Computed values

With r²SCAN+rVV10, we obtain for C8H14N4NiO8 (No. 15) an energy above the hull (EAH) of 106 meV atom⁻¹, a cohesion energy of 4.69 eV per atom and a density of 2.09 g/cm3.
Calculations on Yb2Mn2O7 (Fd-3m) with HSE06 yield a maximum magnitude of the atomic-sphere moment μ(Mn) of 2.70 Bohr magnetons and a maximum magnitude of the atomic-sphere moment μ(Yb) of 0.98 Bohr magnetons.